Simulation summary

Task: estimate the DFT-r2SCAN result for Ga2PdDy (Cmcm).
Answer: 4p-projected electron count per Ga site in the occupied bands 2.2 and Ga 4p-band center vs. E_F (occupied states) -2.87 eV

Task: estimate the DFT-r2SCAN result for In3AuYb3Ge2 (P-62m).
Answer: 4p-projected electron count per Ge site in the occupied bands 2.9 and Ge 4p-band center vs. E_F (occupied states) -2.82 eV

Task: estimate the r²SCAN+U+rVV10 result for MnCaKBr6 (P-31c).
Answer: 3p-projected electron count per K site in the occupied bands 6.0, K 3p-band center vs. E_F (occupied states) -12.25 eV, 3d-projected electron count per Mn site in the occupied bands 5.1, Mn 3d-band center vs. E_F (occupied states) -3.86 eV, 4p-projected electron count per Br site in the occupied bands 5.6 and Br 4p-band center vs. E_F (occupied states) -1.72 eV

Q: What does DFT-r2SCAN give for Cu2SrP2 (I4/mmm)?
A: The 3d-projected electron count per Cu site in the occupied bands is 9.7, the Cu 3d-band center vs. E_F (occupied states) is -3.84 eV, the 3p-projected electron count per P site in the occupied bands is 4.2 and the P 3p-band center vs. E_F (occupied states) is -4.49 eV.

Q: What does DFT-r2SCAN give for Sc3AsO7 (C2221)?
A: The 3d-projected electron count per Sc site in the occupied bands is 1.1, the centre of gravity of the occupied Sc 3d states with respect to the top of the valence band is -2.74 eV, the 4s-projected electron count per As site in the occupied bands is 0.6, the centre of gravity of the occupied As 4s states with respect to the top of the valence band is -9.49 eV, the 4p-projected electron count per As site in the occupied bands is 1.1 and the centre of gravity of the occupied As 4p states with respect to the top of the valence band is -5.78 eV.

Task: estimate the DFT-r2SCAN result for Au2AgCa3 (P4/mmm).
Answer: 4d-projected electron count per Ag site in the occupied bands 9.9, Ag 4d-band center vs. E_F (occupied states) -5.06 eV, 5d-projected electron count per Au site in the occupied bands 9.8 and Au 5d-band center vs. E_F (occupied states) -4.75 eV

Task: estimate the r²SCAN+rVV10 result for YPTeS3 (P-1).
Answer: 3p-projected electron count per S site in the occupied bands 4.6 and centre of gravity of the occupied S 3p states with respect to the top of the valence band -3.38 eV

Task: estimate the r²SCAN+rVV10 result for C11H9NO2 (P-1).
Answer: 2p-projected electron count per N site in the occupied bands 3.6 and centre of gravity of the occupied N 2p states with respect to the top of the valence band -4.24 eV